DFT results

| formula | space group | case | method | remark | result |
|---|---|---|---|---|---|
| BaLa2Y2O7 | Cmc21 | - | HSE | - | E_form -3.44 eV per atom |
| FePt2W | Pmmm | - | r²SCAN | - | partial DOS of W 5d states at E_F per eV and W atom 0.85; partial DOS of Fe 3d states at E_F per eV and Fe atom 0.51; partial DOS of Pt 5d states at E_F per eV and Pt atom 0.29 |
| CaErTe2 (10-17) | R-3m | - | r²SCAN+rVV10 | - | electron work function 3.11 eV |
| As4Se8Si | F-43m | Sn at the As position | r²SCAN+rVV10 with HSE06 band edges | - | emission bandwidth at room temperature for hole capture by a center of charge -1 0.25 eV |
| Cl6CrCsPb | P312 | - | r²SCAN+U+rVV10 shifted to the HSE06 gap | - | ordinary-ray index of refraction at a wavelength of 589 nm 1.84; index of refraction along c at a wavelength of 589 nm 1.77 |
| BaSrPdAg | Amm2 | -2% biaxial strain in the (001) plane | GGA-PBEsol | - | lowest q = 0 optical phonon frequency ν_opt (minus sign if imaginary) 64.90 1/cm |
| GaInSn3 | P21/m | - | r²SCAN | metallic, and in good metals electrons carry most of the heat | Pugh ratio (K/G) 5.33; longitudinal wave velocity 2.72 km s⁻¹; transverse sound velocity 1.05 km s⁻¹; Debye-averaged speed of sound 1.20 km s⁻¹; Debye temperature 119 K; minimum lattice thermal conductivity κ_min 0.30 W m⁻¹ K⁻¹ |
| Fm-3m CaS(100) on P-4m2 Si3Ge(110) [diamond structure (100)] | - | - | r²SCAN+rVV10 | - | closest atomic contact across the interface 2.33 Å; potential step due to the interface dipole -2.21 eV |
| BiLiO4Pd2 | P4/nmm | - | r²SCAN | - | electron–LO-phonon coupling constant α_e 0.745; polaronic binding energy of a conduction electron 25 meV; e⁻ polaron eff. mass 0.52 m0; Fröhlich polaron coupling constant for holes 1.02; binding energy E_pol of a hole polaron 35 meV; m* (hole polaron) 1.0 m0 |
| Na4O4V | P-1 | - | r²SCAN+U | - | E_above_hull 0.0 meV per atom; theoretical density 2.81 g/cm3 |
| FeIrPtTe5 | P3m1 | - | r²SCAN | - | G 18 GPa; E-modulus 47 GPa |
| Ba2AgScO4 | P4/mmm | electrons | r²SCAN with spin–orbit coupling | - | thermoelectric power at room temperature and a carrier density of 1e+18 cm⁻³ -629 μV/K; thermoelectric power at room temperature and a carrier density of 1e+19 cm⁻³ -431 μV/K; thermoelectric power at room temperature and a carrier density of 1e+20 cm⁻³ -238 μV/K; thermoelectric power at room temperature and a carrier density of 1e+21 cm⁻³ -73 μV/K |
| Sr2Pd3Al5 | Ibam | - | r²SCAN | - | absorption cross section per unit volume of a small sphere in water from 400 to 700 nm 30 μm²/μm³; absorption cross section per unit volume of a small sphere in water from 700 to 1350 nm 4.1 μm²/μm³ |
| Mg0.714Zn0.286V2O6 | C2/m | random alloy | HSE | - | computed band gap with SOC 4.04 eV; computed direct gap E_g^dir 4.07 eV; computed band-gap bowing 0.13 eV |
| MnO6Sc2Ti | P21/c | - | r²SCAN+U | - | average volume per atom 10.8 Å³/atom |
| PS4Y | I41/acd | As at the S position, site 32g at 0.09 0.11 0.0, in the growth that favours it most | r²SCAN with HSE06 band edges | further charges may be stable | formation energy ΔE_f with the Fermi level at the center of the bandgap 1.79 eV |
| BaO8P2W | C2/m | - | r²SCAN+U | - | effective hole mass along a direction tilted 4° from the normal to the b–c plane 5.5 m0; effective hole mass parallel to b 8.2 m0; hole effective mass at 4 degrees from the crystallographic c direction 27 m0 |
| C18H10F4I2OS | P-1 | - | r²SCAN+rVV10 | - | avg. Bader charge (C) 0.08 e; avg. Bader charge (H) 0.08 e; avg. Bader charge (O) -1.32 e; avg. Bader charge (S) 1.33 e; avg. Bader charge (I) 0.27 e; avg. Bader charge (F) -0.68 e |
| LiNiPO4 | Imma | - | harmonic phonons (r²SCAN+U, with PBEsol+U's Born charges) | - | softest zone-centre optic mode frequency (r²SCAN+U, negative when imaginary) 170 1/cm; highest Γ-point phonon frequency without LO-TO splitting (r2SCAN+U) 1022 1/cm; min ω_ph(q) over cell-doubling q (r2SCAN+U, < 0 if imaginary) 120 1/cm; lowest phonon frequency ω_min in r2SCAN+U (negative if imaginary, otherwise set to 0) 0 1/cm; maximum phonon frequency ω_max calculated with r²SCAN+U 1113 1/cm; average phonon frequency (r2SCAN+U) 478 1/cm |
| CdNi | Fd-3m | - | r²SCAN | - | G 42.3 GPa; E-modulus 112 GPa; transverse contraction ratio 0.32; theoretical density 9.33 g/cm3; incompressibility K 106 GPa; universal anisotropy index (5G_V/G_R + K_V/K_R − 6) 0.08 |
| AsPSnZn | R3m | at 600 K | r²SCAN | - | lattice thermal conductivity κ_L of an individual 100 nm crystallite along the a axis 5.5 W m⁻¹ K⁻¹; intragranular κ_lat along the b axis (grain size 100 nm) 5.5 W m⁻¹ K⁻¹; intragrain lattice thermal conductivity along c for a grain size of 100 nm 2.3 W m⁻¹ K⁻¹ |
| CdIn4P4Se | R3m | - | SevenNet-0 (machine-learned potential) | without LO-TO splitting | highest-frequency Γ mode without LO–TO splitting 318 1/cm |
| Pd2Pt3Ti3 | Immm | - | r²SCAN | - | bulk modulus B_0 201 GPa |
| Br7Pb3Rb | C2/m | - | r²SCAN shifted to the HSE06 gap with spin–orbit coupling | - | lowest photon energy with direct absorption coefficient α_dir ≥ 1 μm⁻¹ 2.88 eV; computed onset energy in excess of the band gap E_g 0.05 eV; lowest photon energy with direct absorption coefficient α_dir ≥ 10 μm⁻¹ 3.05 eV; α_dir(589 nm) 0.00 per μm; ideal PCE at 0.5 μm absorber thickness (direct transitions only) 5.8 % |